{"compound": "Mn2NbSe6", "space_group": "C2/m", "system": "neutral vacant Mn site (Va(Mn)), Mn-rich conditions", "method": "r2SCAN+rVV10", "unrelaxed formation energy [eV]": 3.71, "change of net moment [μB]": -6.6}
{"compound": "LaYCu2S4", "space_group": "P-3m1", "system": "(11-20) in-plane biaxial strain of +1.5%, no out-of-plane cell relaxation", "method": "DFT-r2SCAN", "lowest optical phonon at the zone centre (negative if imaginary) [cm⁻¹]": 15.77, "mean electronic relative permittivity": 5.026, "long-wavelength refractive index (mean over directions)": 2.242}
{"compound": "ordered ferroelectric Hf0.5Zr0.5O2", "system": "Co(i) migration, net charge 0, unpaired electrons: 1", "method": "CCSD(T) embedded in RPA+", "remark": "The program warned of embedding_open_shell_cut; this method missed its lab check", "migration barrier (along [1 0 0]) [eV]": 1.66}
{"compound": "cubic Na3Sb", "method": "r2SCAN + spin-orbit coupling", "remark": "The undoped crystal's own electrons and holes change the coefficient by 10 μV/K or more up to 10¹⁸ per cm³ at 900 K, and the second set's often at heavier doping and lower temperature too. Those values hang on the gap, and on giving electrons and holes the same relaxation time. r2SCAN usually makes a gap too narrow. HSE06 gives these bands a gap of 0.96 eV", "undoped Seebeck coefficient with scattering by density of states (600 K) [μV/K]": -850, "undoped Seebeck coefficient with scattering by density of states (900 K) [μV/K]": -594}
{"compound": "VB3", "space_group": "R-3m", "method": "DFT-r2SCAN", "remark": "metallic, and in good metals electrons carry most of the heat", "electronic thermal conductivity by Wiedemann Franz at 300 K [W/(m K)]": 20, "bulk over shear modulus": 1.18, "longitudinal sound speed [km/s]": 11.5, "transverse sound speed [km/s]": 7.26, "mean sound speed [km/s]": 7.99, "Debye temperature [K]": 1202, "minimum lattice thermal conductivity [W/(m K)]": 3.7}
{"compound": "C4H5BK2O7", "space_group": "P212121", "method": "r2SCAN+rVV10", "field gradient Vzz (B) [×10²¹ V/m²]": 2.54, "field gradient's asymmetry (B)": 0.01, "quadrupole coupling size (B) [MHz]": 2.49, "highest NQR line (B) [MHz]": 1.25}
{"compound": "Mg2Fe2SnRu2O12", "space_group": "C2/m", "method": "DFT-HSE06", "theoretical band gap [eV]": 0.72}
{"compound": "YPd7Cu5", "space_group": "Imm2", "method": "Meep, on r2SCAN", "wire-grid extinction ratio at 365 nm [dB]": 29.2, "wire-grid transmittance at 365 nm [%]": 68}
{"compound": "AgOCN", "space_group": "P21/m", "method": "r2SCAN+rVV10 shifted to the HSE06 gap", "onset of direct absorption at 1 per μm [eV]": 5.16, "theoretical onset above band gap [eV]": 0.71, "onset of direct absorption at 10 per μm [eV]": 5.49, "direct absorption at 589 nm [per μm]": 0.00, "efficiency of an ideal solar cell 0.5 μm thick by direct absorption [%]": 0.0}
{"compound": "LiCa5BiS2F10", "space_group": "I4mm", "method": "HSE06 with spin-orbit coupling", "spin splitting at the conduction edge in HSE06 [meV]": 244, "linear coefficient of the conduction edge's spin splitting in HSE06 [eV Å]": 3.83, "share of Rashba's pattern in the conduction edge's spins in HSE06 [%]": 50, "share of the conduction edge's spins on one axis in HSE06 [%]": 100, "overall share of the conduction edge's spins on one axis in HSE06 [%]": 50, "valley splitting of the valence edge in HSE06 [meV]": 0.000}
{"compound": "2H-WSe2", "space_group": "P63/mmc", "system": "defect pair of H at an interstitial site and Cl incorporated on the Se sublattice (H(i)–Cl(Se))", "method": "DFT-HSE06", "remark": "shallow levels aren't counted", "highest stable charge [e]": 2, "lowest stable charge [e]": -1}
{"compound": "Co2CuGe3", "space_group": "Pnma", "method": "DFT-r2SCAN", "density [g/cm³]": 8.18, "energy above competing phases [meV/atom]": 65, "cohesive energy [eV/atom]": 4.17, "states at Fermi level [per eV per atom]": 0.34}
{"compound": "Na2CuAs", "space_group": "Cmcm", "system": "+1% uniaxial strain along [001]", "method": "DFT-HSE06", "theoretical band gap [eV]": 1.26}
{"compound": "Sr2RhPtN", "space_group": "P4/mmm", "method": "DFT-r2SCAN", "absorption of a small sphere in water (400 to 700 nm) [μm²/μm³]": 21, "absorption of a small sphere in water (700 to 1350 nm) [μm²/μm³]": 5.4}
{"compound": "YScGe2O7", "space_group": "C2", "system": "(001) biaxial strain, ε = -2.4%", "method": "DFT-HSE06", "lowest optical phonon at the zone centre (negative if imaginary) [cm⁻¹]": 74.76}
{"compound": "Tl3AsSe4", "space_group": "Pnma", "system": "(011) surface", "method": "DFT-r2SCAN", "surface energy [J/m2]": 0.15}